formula & space group & system & theory & remark & result \\
\hline
Cu$_{3}$Na$_{2}$Ge$_{4}$O$_{12}$ & P$\bar{1}$, #2 & 300 K & r2SCAN meta-GGA & - & lattice thermal conductivity along the a axis within a single 100 nm grain 3.0 W m-1 K-1; lattice thermal conductivity along the b axis within a single 100 nm grain 1.9 W m-1 K-1; grain-interior phonon thermal conductivity parallel to c at 100 nm grain size 2.4 W m-1 K-1 \\
Ga$_{2}$NiSe$_{4}$ & P$\bar{3}$m1, #164 & (0001) slab, Se-terminated, with Ga beneath, from the bulk band edges & r2SCAN+rVV10 & - & surface ionization potential (IP) 4.9 eV \\
Ga$_{3}$B$_{3}$P$_{2}$Sb$_{4}$ & Cm, #8 & - & PET-OMAD-S (machine-learned potential) & without LO-TO splitting & maximum zone-center phonon frequency (no LO-TO splitting) 656 cm-1 \\
Fr2YCuCl6 & Fm-3m & - & r2SCAN+rVV10 & - & average electron effective mass 3.00 m_e \\
CrScO$_{4}$ & I4$_{1}$/amd, #141 & ferromagnetic & OFR2 & - & average DOS within approximately ±0.4 eV of the Fermi level 0.362 states/eV per atom; spin polarization P close to the Fermi level 97.21 %; largest single-site spin moment (m$_{max}$) 0.930 Bohr magnetons \\
nitratine (sodium nitrate) & - & n-type conduction & r2SCAN + spin-orbit coupling & - & absolute Seebeck coefficient S(T = 300 K) at doping level N = 1e+18 cm⁻³ -630 uV/K; absolute Seebeck coefficient S(T = 300 K) at doping level N = 1e+19 cm⁻³ -432 uV/K; absolute Seebeck coefficient S(T = 300 K) at doping level N = 1e+20 cm⁻³ -238 uV/K; absolute Seebeck coefficient S(T = 300 K) at doping level N = 1e+21 cm⁻³ -77 uV/K \\
RhTiLiSi & F$\bar{4}$3m, #216 & - & LDA (VWN) & - & calculated E$_{g}$^dir 1.577 eV \\
GaV$_{3}$Ta$_{2}$ & R$\bar{3}$m, #166 & - & r2SCAN meta-GGA & - & electric field gradient V$_{zz}$ at Ta -5.12 ×10²¹ V/m²; η$_{Q}$(Ta) 0.00; modulus of the tantalum nuclear quadrupole coupling e²Qq/h 393 MHz; Ta NQR frequency ν$_{NQR}$ (highest line) 84.2 MHz; electric field gradient V$_{zz}$ at V 3.09 ×10²¹ V/m²; η$_{Q}$(V) 0.47 \\
GaAg$_{4}$Y$_{5}$ & P4/mmm, #123 & - & r2SCAN meta-GGA & - & n(Ga 4p) per atom summed over filled states 2.4; centre of gravity of the occupied Ga 4p states with respect to the Fermi energy -1.99 eV \\
CsRb2Au3Sb2 & R-3m & on the lattice of CsRb2Au3As2 & GGA-PBEsol & - & lowest ω$_{opt}$(Γ) (< 0 if imaginary) 35.58 cm-1 \\
SrMgCu10 & Pmmm & - & r2SCAN meta-GGA & - & distance between nearest copper atoms 2.42 Å; first-neighbor distance r(Mg–Cu) 2.69 Å; first-neighbor distance r(Sr–Cu) 2.99 Å \\
BiSnP & C2/m, #12 & - & r2SCAN+rVV10 & - & absorption cross section per unit volume of a small sphere in water from 400 to 700 nm 14 μm²/μm³; absorption cross section per unit volume of a small sphere in water from 700 to 1350 nm 3.3 μm²/μm³ \\
Pd$_{3}$S & Cmcm, #63 & (001) slab, terminated by a half-occupied layer of Pd, with Pd$_{2}$S beneath & r2SCAN meta-GGA & - & isotropic part of the surface stress tensor (positive for tension) 0.8 N/m \\
SSb$_{2}$SeTe & #12 & sheet, 1 ML & TM & doubtful: it includes the strain energy of another functional's geometry & E$_{form}$ -0.2 eV per atom \\
TiN(100)/Bi$_{2}$Se$_{3}$O$_{10}$(11$\bar{1}$) contact & - & - & r2SCAN+rVV10 with HSE06 band edges & this method failed a lab check: a barrier's change between two metals on one substrate & E$_{F}$ − E$_{v}$ at the interface 4.16 eV \\
amorphous Ta$_{28.57}$O$_{71.43}$ & - & I$_{O}$ & HSE06 hybrid DFT & this method missed its lab check; a learned potential made the glass; only 3 of 6 sites gave a value & 1σ site-to-site variation in the vertical trap level above E$_{V}$, charge state change -1 to 0 0.11 eV \\
NbW3S6Se2 & Imm2 & neutral W vacancy (next to 3 S and 3 Se), 24-atom cell & HSE06+D3(BJ) & - & average DOS within approximately ±0.4 eV of the Fermi level 0.255 states/eV per atom \\
Ta$_{4}$BTe$_{5}$ & C2/m, #12 & - & r2SCAN meta-GGA & - & plasma energy 2.38 eV; root-mean-square Fermi velocity 4.32 ×10⁵ m/s; electrical resistivity times electron MFP 40.1 ×10⁻¹⁶ Ω m²; plasma frequency along the direction where it is lowest 1.19 eV; largest principal plasma frequency 3.75 eV; figure of merit ρλ along the optimal transport axis 17.8 ×10⁻¹⁶ Ω m² \\
LaCuO$_{2}$(01$\bar{1}$2)/Si$_{3}$Ge(110) [diamond structure (100)] heterointerface & - & - & r2SCAN+rVV10 with HSE06 band edges & - & VBM of LaCuO$_{2}$ relative to Si$_{3}$Ge -1.85 eV; CBM of LaCuO$_{2}$ relative to Si$_{3}$Ge 1.14 eV \\
Pt$_{2}$MnMg & P4/mmm, #123 & - & r2SCAN meta-GGA & - & CIELAB lightness L* 79; colour parameter a* 0.00; b* (CIELAB color) 5; CIELAB chroma C* 5 \\
Sr2Pd3Si5 & Ibam & - & r2SCAN meta-GGA & - & absorption cross section per unit volume of a small sphere in water from 400 to 700 nm 23 μm²/μm³; absorption cross section per unit volume of a small sphere in water from 700 to 1350 nm 6.5 μm²/μm³ \\
Al$_{9}$Pt$_{3}$Na$_{2}$ & Cmcm, #63 & - & r2SCAN meta-GGA & - & shear elastic modulus 65 GPa; E-modulus 161 GPa \\
amorphous 37La$_{2}$O$_{3}$–63ZrO$_{2}$ (mol%) & - & - & r2SCAN+rVV10 & a learned potential made the glass & density 5.904 g cm⁻³; E-modulus 102 GPa; mean coordination of the cations 6.58; avg. bond length 2.328 Å; E$_{form}$ -3.72 eV per atom \\
Co$_{3}$Hf$_{2}$Sc$_{2}$ & R$\bar{3}$m, #166 & - & PET-OMat-S (machine-learned potential) & - & Voigt–Reuss–Hill shear modulus 49.16 GPa; modulus of elasticity (Hill average) 129.4 GPa; C11 178.5 GPa; C12 81.41 GPa; C13 90.22 GPa; C33 176.1 GPa \\
Nb$_{6}$Ta$_{5}$Zr & Immm, #71 & - & r2SCAN meta-GGA & - & total DOS at the Fermi energy calculated with SOC 1.44 per eV per atom; cohesive energy E$_{c}$ including the spin-orbit interaction 6.74 eV per atom \\
ordered Mg$_{0.5}$Cd$_{0.5}$P$_{2}$ & Pc, #7 & (010) slab & r2SCAN meta-GGA & - & surface energy 0.9 J/m^2 \\
CeKO$_{2}$ & R$\bar{3}$m, #166 & - & r2SCAN+U & - & mean Bader basin volume V$_{Bader}$ of K 19.8 Å³; mean Bader basin volume V$_{Bader}$ of Ce 18.6 Å³; mean Bader basin volume V$_{Bader}$ of O 16.9 Å³ \\
Ca$_{2}$LiIO$_{6}$ & P2$_{1}$/c, #14 & - & r2SCAN + spin-orbit coupling & - & spin splitting ΔE$_{VB}$ 0.00 meV; coefficient α of the SOC-induced valence-band spin splitting 0.00 eV Å; spin splitting of the conduction band 0.00 meV; conduction band spin splitting parameter α$_{c}$ 0.00 eV Å \\
Y$_{4}$Ra$_{3}$O$_{9}$ & R32, #155 & - & r2SCAN meta-GGA & - & mean Bader basin volume V$_{Bader}$ of Ra 28.8 Å³; mean Bader basin volume V$_{Bader}$ of Y 12.7 Å³; mean Bader basin volume V$_{Bader}$ of O 15.9 Å³ \\
GaIn$_{3}$Ni$_{4}$Ta$_{4}$ & P$\bar{4}$3m, #215 & - & GGA-PBEsol & - & density 11.34 g cm⁻³; energy relative to competing phases 136 meV atom⁻¹ \\
Sr$_{4}$O$_{6}$S$_{2}$ & P1, #1 & - & r2SCAN meta-GGA & - & E$_{form}$ -2.5 eV per atom \\
Ga$_{5}$N$_{2}$PAs$_{2}$ & R3m, #160 & - & MS0 & - & calculated band gap 0.0 eV \\